Crystal; Space group; System; Functional; Remark; Result
melt-quenched amorphous Te33.33O66.67; -; tellurium-site vanadium, mean over sites; HSE06; "this method missed its lab check; a learned potential made the glass; only 3 of 6 sites gave a value"; "vertical level above valence band (charge +1 to 0) 2.73 eV; vertical level below conduction band (charge +1 to 0) 1.20 eV"
Rb4I2BrCl; P2/m; -; r²SCAN+rVV10; -; electron effective mass 0.38 electron masses
Sr2FeHfO6; Fm-3m; -; HSE06; -; sizes of the largest moments within atomic spheres (Fe) 3.57 μB
La3Zn4Si2; P-62m; on the lattice of Sc3Zn4Si2; HSEsol+SOC; -; computed band gap 0.00 eV
Sc2Te2.688Se0.312; Fddd; substitutionally disordered alloy; r²SCAN+rVV10; -; "mixing energy 7.4 meV/atom; interaction parameter 0.131 eV per shared site; density 5.23 g/cm³; volume above Vegard's law 0.1 %"
KNdSiS4; P21; -; r²SCAN+rVV10 and r²SCAN; -; "electron Frohlich coupling 3.27; electron polaron binding 97 meV; electron polaron mass 3.3 m_e; mean longitudinal polar phonon 28 meV"
DyErSe2Br2; Pmm2; -; r²SCAN+rVV10; -; "electron mass (along a) 0.69 m_e; electron mass (along c) 1.0 m_e; electron mass (along b) 1.3 m_e"
Ni3Cd; I4/mmm; on the lattice of Ni3Ga; PBEsol; -; magnetic moment 0.19 μB per atom
Cu2CdSn3S8; R-3m; -; r²SCAN; -; "electron mass (in the ab plane) 0.19 m_e; electron mass (along c) 0.33 m_e"
La2MgPt3Si4; P-4m2; -; r²SCAN; -; formation energy -1.07 eV per atom
rhombohedral BiAlO3; -; at 300 K; r²SCAN; -; "median free path (heat carriers) 40 nm; median speed (heat carriers) 3.0 km/s; median lifetime (heat carriers) 13 ps"
Ag2Ti4O9; C2/m; Sr on Ag's site, site 4i at 0.06 0 0.16, in equilibrium with the phases into which the crystal would decompose; r²SCAN with HSE06 band edges; further charges may be stable; "formation energy with Fermi level at valence band top (charge +1) -1.04 eV; formation energy with Fermi level at valence band top (charge 0) 1.70 eV"